Q: What does r²SCAN give for Sn5V3O12F (P63/m, No. 176)?
A: The conventional cell volume is 666.5 Å³, the number of formula units Z is 2 and the volume per atom is 15.87 Å³.

Task: estimate the HSE06 result for BaPb2SrO4 (P4/mmm, No. 123).
Answer: volume of the unit cell (8 atoms) 147.2 Å³

Task: estimate the HSE06 result for BaPtNi (Imma, No. 74).
Answer: cell volume (12 atoms) 234.2 Å³

Q: What does r²SCAN give for W2Co3Rh3 (Amm2, No. 38)?
A: The unit-cell volume is 207.7 Å³, the number of formula units Z is 2 and the volume per atom is 12.98 Å³.

Q: What does r²SCAN give for Mg2BN2Br (P-6m2, No. 187)?
A: The unit cell volume is 94.92 Å³ and the number of formula units Z is 1.

Task: estimate the PBEsol result for Lu4Pt4AlGa (C2/m, No. 12).
Answer: cell volume (20 atoms) 387.1 Å³ and volume per atom 19.35 Å³

Q: What does SOGGA give for In3GaP4 (Pmm2, No. 25)?
A: The volume of the unit cell is 189.7 Å³ and the number of formula units Z is 1.

Task: estimate the r²SCAN result for SrPbN2 (I-42d).
Answer: conventional cell volume 295.1 Å³ and number of atoms in the cell 16

Q: What does PBEsol+D3(BJ) give for antifluorite sodium telluride?
A: The cell volume V is 358.1 Å³, the number of formula units Z is 4 and the volume per atom is 29.84 Å³.

Q: What does r2SCAN+rVV10 give for Tl2PbSnF6 (P1, No. 1)?
A: The volume of the conventional unit cell (10 atoms) is 185.7 Å³.

Task: estimate the r2SCAN+U+rVV10 result for Rb2VCl5 (Fmm2, No. 42).
Answer: cell volume 976.3 Å³ and number of atoms in the cell 32

Q: What does PBEsol give for CsKBrI (R3m, No. 160)?
A: The unit cell volume (hexagonal axes, 12 atoms) is 535.2 Å³.

Task: estimate the BEEF-vdW result for ScAgGa (P-62m, No. 189).
Answer: cell volume V 171.1 Å³, number of formula units Z 3 and volume per atom 19.01 Å³

Q: What does r²SCAN give for Zr5C4 (R-3m, No. 166)?
A: The volume of the conventional unit cell (hexagonal axes, Z = 3) is 393.1 Å³ and the volume per atom is 14.56 Å³.

Q: What does PBE give for CrBe (P4/mmm)?
A: The cell volume V is 19.88 Å³, the number of atoms in the cell is 2 and the volume per atom is 9.940 Å³.

Task: estimate the MACE-MPA-0 (machine-learned potential) result for SiGe (Imm2, No. 44).
Answer: unit cell volume 435.0 Å³ and number of formula units Z 10

Q: What does r2SCAN+rVV10 give for RbBiS2 (P21/c)?
A: The conventional cell volume (Z = 4) is 501.0 Å³ and the volume per atom is 31.31 Å³.

Q: What does r²SCAN give for Zr2Co2Ag (C2/m, No. 12)?
A: The cell volume V (Z = 2) is 165.5 Å³ and the volume per atom is 16.55 Å³.

Task: estimate the PBEsol result for HfSiGe2O8 (Cmm2, No. 35).
Answer: cell volume 235.1 Å³ and number of atoms in the cell 24

Task: estimate the PBEsol result for WRuIr2 (Pmm2, No. 25).
Answer: unit cell volume 56.81 Å³ and number of formula units Z 1

Task: estimate the LDA result for Nb3TiC2Sn2 (P3m1, No. 156).
Answer: volume of the unit cell 120.6 Å³, number of atoms in the cell 8 and volume per atom 15.08 Å³

Q: What does PET-OMAD-S (machine-learned potential) give for In2GaSb3 (P3m1, No. 156)?
A: The conventional cell volume is 390.9 Å³, the number of atoms in the cell is 12 and the volume per atom is 32.57 Å³.

Task: estimate the LDA+U result for aluminum vanadate (F-43m, No. 216).
Answer: unit-cell volume 501.6 Å³, number of atoms in the cell 24 and volume per atom 20.90 Å³

Task: estimate the r²SCAN result for LiMgIrH6 (F-43m, No. 216).
Answer: conventional cell volume 287.6 Å³, number of formula units Z 4 and volume per atom 7.990 Å³

Task: estimate the HSE06 result for Sc3TaO (Pm-3m).
Answer: cell volume (5 atoms) 86.82 Å³ and volume per atom 17.36 Å³

Q: What does r²SCAN give for YPd2Zn9 (I41/amd, No. 141)?
A: The conventional cell volume is 743.0 Å³, the number of atoms in the cell is 48 and the volume per atom is 15.48 Å³.

Q: What does r²SCAN give for Ba2Ge2Bi (P21/m, No. 11)?
A: The unit cell volume (Z = 2) is 346.7 Å³.

Q: What does MACE-MPA-0 (machine-learned potential) give for Pd6AgAu3Sn2 (Cm)?
A: The cell volume (24 atoms) is 409.4 Å³.

Q: What does r²SCAN give for Heusler Fe2TiSn?
A: The volume of the unit cell is 230.7 Å³ and the number of formula units Z is 4.

Task: estimate the LDA result for tin(IV) fluoride (I-43m, No. 217).
Answer: unit cell volume 119.1 Å³, number of atoms in the cell 10 and volume per atom 11.91 Å³

Q: What does PBEsol give for Hf2CSe (R3m, No. 160)?
A: The unit cell volume (hexagonal axes, 12 atoms) is 184.9 Å³.

Q: What does PBEsol+D3 give for Sb2SSeTe (C2/m, No. 12)?
A: The unit cell volume is 531.8 Å³ and the number of formula units Z is 4.